Simulation summary

[r2SCANh] monoclinic Mg4Ga8Sn4AsN15 in Cm: unit cell volume = 835.2 Å³, number of formula units Z = 2